Calculated properties

rock-salt ZnO (Fm-3m) by DFT-HSE06 -> complexity factor of the electrons in HSE06 1, electron mass in HSE06, in the lightest direction 0.23 mₑ, electron mass in HSE06, in the heaviest direction 0.23 mₑ, assured complexity factor of the electrons in HSE06 1, assured density-of-states mass of the electrons in HSE06 0.23 mₑ
aluminate sodalite Sr4Al6WO16 (#217) by DFT-HSE06 -> complexity factor of the electrons in HSE06 1, electron mass in HSE06, in the lightest direction 0.57 mₑ, electron mass in HSE06, in the heaviest direction 0.57 mₑ, least vertical distance from the electrons' band to the next, near its edge, in HSE06 0.65 eV, assured complexity factor of the electrons in HSE06 1, assured density-of-states mass of the electrons in HSE06 0.56 mₑ
ordered Mg0.8Zn0.2O (#36) by DFT-HSE06 -> complexity factor of the electrons in HSE06 1, electron mass in HSE06, in the lightest direction 0.35 mₑ, electron mass in HSE06, in the heaviest direction 0.41 mₑ, least vertical distance from the electrons' band to the next, near its edge, in HSE06 1.05 eV, assured complexity factor of the electrons in HSE06 1, assured density-of-states mass of the electrons in HSE06 0.36 mₑ